Simulation summary

With r2SCAN meta-GGA, we obtain for the 119Sn Mössbauer resonance in Zr2Pd2Sn (space group P4/mbm, tetragonal) a δ(Sn) relative to CaSnO3 or SnO2 of 1.61 mm/s, a ΔEQ(Sn) of -0.72 mm/s, a principal EFG component Vzz at the Sn site of 8.67 ×10²¹ V/m² and an asymmetry parameter of the electric field gradient at Sn of 0.00.
Calculations on Ba3CaSb2O6 (space group P-3m1, trigonal) with r2SCAN meta-GGA yield a per-atom electron population of the occupied O(2p) states of 5.2 and a centroid of the occupied O 2p PDOS (EF = 0) of -4.38 eV.
With r2SCAN+rVV10, we obtain for RbK2AgO (space group P4/mmm, tetragonal) a ⟨V_Bader⟩(Rb) of 29.5 Å³, a ⟨V_Bader⟩(K) of 23.7 Å³, a ⟨V_Bader⟩(Ag) of 54.0 Å³ and a ⟨V_Bader⟩(O) of 21.9 Å³.
With r2SCAN+rVV10, we obtain for CsUH2Br8 (space group P-1, triclinic) a ΔEf of -1.19 eV per atom.
Calculations on LiTl4I5 (space group R-3m) with r2SCAN+rVV10 yield a calculated Eg of 1.88 eV.
With r2SCAN meta-GGA, we obtain for Ti5CN4 (space group R-3m) a principal EFG component Vzz at the C site of 0.08 ×10²¹ V/m² and an asymmetry parameter of the electric field gradient at C of 0.00.
With HSE06 hybrid DFT, we obtain for Sr3MoO6 (space group R-3, rhombohedral) a calculated direct band gap of 3.91 eV.
Calculations on the 119Sn Mössbauer resonance in CrSnIrO6 (space group P42nm, tetragonal) with r2SCAN meta-GGA yield a δ(Sn) relative to CaSnO3 or SnO2 of 0.24 mm/s, a ΔEQ(Sn) of -0.63 mm/s, a principal EFG component Vzz at the Sn site of 7.52 ×10²¹ V/m² and an asymmetry parameter of the electric field gradient at Sn of 0.27.